Computed values

Formula, Symmetry, experiment, Theory, Result
PdBrF, No. 156, -, r²SCAN+rVV10, mass density 5.71 g/cm3; ΔE vs. competing phases 30 meV atom⁻¹; atomization energy per atom 3.16 eV/atom
ReRhPt, No. 62, -, DFT-r2SCAN, mass density 18.66 g/cm3; ΔE vs. competing phases 6 meV atom⁻¹; atomization energy per atom 6.33 eV/atom; density of states at the Fermi level 0.69 per eV per atom
PdAsTe, No. 198, -, DFT-PBE, mass density 7.83 g/cm3; ΔE vs. competing phases 23 meV atom⁻¹; atomization energy per atom 3.33 eV/atom; density of states at the Fermi level 0.52 per eV per atom
BaMg2Pb2, No. 139, "BaMg2Pb2 (CaBe2Ge2 type, P4/nmm): density 6.5 g/cm³ (measured density)", DFT-r2SCAN, mass density 6.40 g/cm3; ΔE vs. competing phases 10 meV atom⁻¹; atomization energy per atom 2.72 eV/atom; density of states at the Fermi level 0.37 per eV per atom